{"compound": "gallium phosphide (110)/RbDyO2(10-14) stack", "method": "r2SCAN+rVV10", "work of interfacial separation [J m⁻²]": 0.674, "d_min (film–substrate) [Å]": 1.92, "interface dipole potential step ΔV [eV]": 3.17}
{"compound": "Cs2MoI2Cl4", "space_group": "I4/mmm", "method": "HSE", "largest absolute integrated magnetization in any Mo atomic sphere [μ_B]": 1.38}
{"compound": "rhombohedral K2GeTeO6", "space_group": "No. 146", "method": "r²SCAN", "ΔEf [eV/atom]": -1.7}
{"compound": "monoclinic UCl3F", "space_group": "No. 12", "method": "r2SCAN+rVV10", "remark": "without LO-TO splitting", "ω_max(Γ) [cm-1]": 443}
{"compound": "K6OTe2", "space_group": "P-3m1", "method": "r2SCAN+rVV10 shifted to the HSE06 gap", "calculated E_onset − Eg [eV]": 0.05, "direct optical absorption onset E_onset at 10 μm⁻¹ [eV]": 3.50, "α at 589 nm (direct transitions only) [per μm]": 0.00, "maximum theoretical PV efficiency for a 0.5-micrometer-thick absorber (direct absorption only) [%]": 8.2}
{"compound": "Sc3CSe2", "space_group": "Immm", "method": "r²SCAN", "Sc 3d contribution to N(EF) in states per eV per Sc atom": 0.59, "C 2p contribution to N(EF) in states per eV per C atom": 0.056, "Se 4p contribution to N(EF) in states per eV per Se atom": 0.051}
{"compound": "orthorhombic CaPtGaSn", "space_group": "No. 36", "system": "119Sn nuclear gamma resonance (NGR) spectrum", "method": "r²SCAN", "Sn isomer shift relative to CaSnO3 or SnO2 [mm/s]": 1.82, "Mössbauer quadrupole splitting of tin [mm/s]": -0.62, "Vzz(Sn) [×10²¹ V/m²]": 7.33, "asymmetry parameter of the electric field gradient at Sn": 0.40}
{"compound": "orthorhombic YWB4", "space_group": "No. 55", "system": "V_B center, 4h position, fractional coordinates 0.21, 0.81, 0.5, optimal growth conditions for forming this defect", "method": "r2SCAN with HSE06 band edges", "remark": "further charges may be stable", "formation energy with the Fermi level at midgap [eV]": 2.21}
{"compound": "monoclinic InPSe2S2", "space_group": "No. 5", "method": "r2SCAN+rVV10 and r2SCAN", "remark": "signs depend on the cell's orientation", "piezoelectric charge coefficient d14 [pC/N]": -1.1, "piezoelectric charge coefficient d16 [pC/N]": -4.0, "piezoelectric charge coefficient d21 [pC/N]": 8.5, "piezoelectric charge coefficient d22 [pC/N]": -5.6, "piezoelectric charge coefficient d23 [pC/N]": -4.8, "piezoelectric charge coefficient d25 [pC/N]": -10.9}
{"compound": "trigonal Ca3Cu2Sn2P4", "space_group": "No. 164", "method": "HSE", "calculated band gap [eV]": 0.2}
{"compound": "monoclinic Tl2PdHg2Cl8", "space_group": "No. 12", "system": "Ca_Tl center, sublattice concentration 1/4", "method": "r²SCAN", "remark": "doubtful", "calculated widest gap in the density of states around EF [eV]": 0.918}
{"compound": "cubic Fe2PtAl", "space_group": "No. 216", "method": "r²SCAN", "average Bader volume of Fe [Å³]": 11.8, "average Bader volume of Pt [Å³]": 23.2, "average Bader volume of Al [Å³]": 5.5}
{"compound": "tetragonal Ni12GaSb3", "space_group": "No. 123", "method": "r²SCAN", "intraband plasma frequency [eV]": 2.64, "Fermi-surface rms average of vF [×10⁵ m/s]": 2.45, "ρ0 × λ [×10⁻¹⁶ Ω m²]": 18.5, "smallest intraband plasma frequency [eV]": 1.95, "largest principal value of ωp [eV]": 2.93, "product of resistivity and electron mean free path along the most favourable axis [×10⁻¹⁶ Ω m²]": 15.1}
{"compound": "triclinic Li2CuW2O8", "space_group": "No. 2", "system": "(2 -1 0) face, terminated by O (out of CuO4) over Li (out of LiO2), 2 O (out of LiO2), W, CuO3 (out of CuO4) and W", "method": "r²SCAN", "surface energy σ [J m⁻²]": 0.8}
{"compound": "monoclinic BaAg2TiF8", "space_group": "No. 10", "method": "r²SCAN", "dE_g/dP [meV/GPa]": -102, "calculated ∂Eg/∂(ln V) [eV]": 3.46, "calculated direct-gap volume deformation potential aV [eV]": 2.07, "bulk modulus B [GPa]": 34.0}
{"compound": "tetragonal IrPd2Pt9", "space_group": "No. 123", "method": "r²SCAN", "optical absorption per unit volume of a small spherical particle in water between 400 and 700 nm [μm²/μm³]": 10, "optical absorption per unit volume of a small spherical particle in water between 700 and 1350 nm [μm²/μm³]": 1.8}
{"compound": "amorphous Si0.3636N0.1818O0.4545", "system": "Li_i center, mean of the individual site values", "method": "HSE", "remark": "this method failed its lab check in oxides; a learned potential made the glass; HSE06 spreads holes too much in silica; the carrier often lies away from the defect", "donor level (+/0) above Ev [eV]": 4.00, "donor level (+/0) below Ec [eV]": 1.46}
{"compound": "monoclinic LaAs2P3", "space_group": "No. 11", "system": "T = 600 K", "method": "r²SCAN", "third- to second-order force ratio F3/F2 in percent at classical thermal displacements": 26, "percentage contribution of four-phonon processes to the scattering of heat-carrying phonons": 31, "Wigner coherence term as a percentage of total κL": 16}
{"compound": "orthorhombic K2PrCl5", "space_group": "No. 62", "system": "(1 0 1) face", "method": "r2SCAN+rVV10", "surface energy σ [J m⁻²]": 0.3}
{"compound": "AgAu2In", "space_group": "P4/mmm", "method": "MGGAC", "electronic density of states near the Fermi level (within about 0.2 eV) [states/eV per atom]": 0.244, "average band velocity magnitude at EF [10⁵ m/s]": 13.04}
{"compound": "CsCl-type RhIn", "space_group": "No. 221", "system": "(110) in-plane biaxial strain of +1.6%, no out-of-plane cell relaxation", "method": "r²SCAN", "min. optical phonon freq. at Γ (imag. as negative) [cm-1]": 152.5}
{"compound": "hexagonal MnNiGe", "space_group": "No. 194", "system": "UUDD spin arrangement", "method": "HSE", "remark": "doubtful", "energy relative to the ferromagnetically initialized state [meV per Mn atom]": 4.536}
{"compound": "orthorhombic BaMgAs2", "space_group": "No. 42", "system": "conduction-band electrons", "method": "r2SCAN + SOC", "remark": "The undoped crystal's own electrons and holes change the coefficient by 10 μV/K or more up to 10¹⁹ per cm³ at 300 K, up to 10¹⁹ at 600 K and up to 10²⁰ at 900 K, and the second set's often at heavier doping and lower temperature too. Those values hang on the gap, and on giving electrons and holes the same relaxation time. r2SCAN usually makes a gap too narrow. HSE06 gives these bands a gap of 0.12 eV", "(S²σ/τ)_max at T = 900 K subject to abs(S) ≥ 100 μV/K [×10¹⁰ W/(m K² s)]": 38}
{"compound": "orthorhombic ErRhSi", "space_group": "No. 62", "method": "r²SCAN", "wavelength of the reflectance dip [nm]": 630, "reflectivity at the dip [%]": 42}
{"compound": "hexagonal HfCu2", "space_group": "No. 191", "system": "(11-22) face", "method": "r²SCAN", "surface energy σ [J m⁻²]": 1.9}
{"compound": "Hg2STe", "space_group": "P-4m2", "system": "+3% biaxial strain in the (001) plane", "method": "r²SCAN", "volume [Å^3/atom]": 31}
{"compound": "Ag(001) on LaScO3(001) (orthorhombic perovskite structure)", "method": "r2SCAN+rVV10", "remark": "this method failed a lab check: a work of adhesion's change between two substrates", "work of separation (WoS) [J m⁻²]": 0.98, "Wad (capped at 2γ_metal) [J m⁻²]": 0.98, "contact angle [degrees]": 104}
{"compound": "cubic SrPtSn", "space_group": "No. 198", "method": "WC", "electronic density of states near the Fermi level (within about 0.4 eV) [states/eV per atom]": 0.406}
{"compound": "walstromite (BaCa2Si3O9)", "system": "Co_Ca center, site multiplicity 2, Wyckoff letter i, coordinates 0.27, 0.22, 0.49", "method": "r2SCAN with HSE06 band edges", "spectral width of the emission at T = 300 K (e⁻ capture, initial q = +1) [eV]": 0.74}
{"compound": "BiCuOSe", "space_group": "P4/nmm", "system": "temperature: 600, bands: hse06, carriers: holes, doping: 19", "method": "strained cells' levels (r2SCAN, without spin-orbit coupling)", "hole deformation potential [eV]": 1.1}
{"compound": "cubic Y4Cd3F18", "space_group": "No. 217", "method": "r²SCAN", "net spin moment [μB/atom]": 0.0}
{"compound": "monoclinic BaPdSi", "space_group": "No. 14", "method": "r²SCAN", "Pd NQCC (absolute value) [MHz]": 188, "highest zero-field quadrupole resonance frequency of the Pd nuclei [MHz]": 54.0, "Vzz(Si) [×10²¹ V/m²]": -3.11, "asymmetry parameter of the electric field gradient at Si": 0.86}